DFT results

La$_2$Rh$_5$SnZn$_2$ [P4/mbm, no. 127] by r2SCAN meta-GGA -> CIELAB lightness L* 77, CIELAB red-green coordinate a* -2, CIELAB b* 7, CIELAB chroma 8
O$_4$Sc$_2$Y [Cmcm, no. 63] by r2SCAN meta-GGA -> CIELAB lightness L* 50, CIELAB red-green coordinate a* 23, CIELAB b* 43, CIELAB chroma 49
Ga$_3$ZnZr$_4$ [Pmm2, no. 25] by r2SCAN meta-GGA -> CIELAB lightness L* 68, CIELAB red-green coordinate a* 6, CIELAB b* -3, CIELAB chroma 7
Ba$_2$CaO$_6$Pd [Fm$\bar{3}$m, no. 225] by r2SCAN meta-GGA -> CIELAB lightness L* 40, CIELAB red-green coordinate a* -10, CIELAB b* -10, CIELAB chroma 14
Ag$_4$Y$_3$Zn$_4$ [Immm, no. 71] by r2SCAN meta-GGA -> CIELAB lightness L* 86, CIELAB red-green coordinate a* -4, CIELAB b* 15, CIELAB chroma 15
AuHfPdTi [P4mm, no. 99] by r2SCAN meta-GGA -> CIELAB lightness L* 76, CIELAB red-green coordinate a* 2, CIELAB b* 0.00, CIELAB chroma 2
IrRu$_5$V$_4$ [C2/m, no. 12] by r2SCAN meta-GGA -> CIELAB lightness L* 85, CIELAB red-green coordinate a* 1, CIELAB b* -2, CIELAB chroma 2
Au$_5$Ca$_2$Ge$_2$ [P4/mmm, no. 123] by r2SCAN meta-GGA -> CIELAB lightness L* 80, CIELAB red-green coordinate a* 1, CIELAB b* -4, CIELAB chroma 4
GaGeTi$_6$ [P$\bar{6}$m2, no. 187] by r2SCAN meta-GGA -> CIELAB lightness L* 79, CIELAB red-green coordinate a* -1, CIELAB b* 4, CIELAB chroma 4
CuFeSb$_2$ [P$\bar{3}$m1, no. 164] by r2SCAN meta-GGA -> CIELAB lightness L* 83, CIELAB red-green coordinate a* 1, CIELAB b* 1, CIELAB chroma 2
ordered ZrIn$_{0.8}$Al$_{0.2}$ [P4/mmm, no. 123] by r2SCAN meta-GGA -> CIELAB lightness L* 73, CIELAB red-green coordinate a* 3, CIELAB b* 0.00, CIELAB chroma 3
IrNb$_6$Ti$_{12}$ [R$\bar{3}$, no. 148] by r2SCAN meta-GGA -> CIELAB lightness L* 83, CIELAB red-green coordinate a* 0.00, CIELAB b* 2, CIELAB chroma 2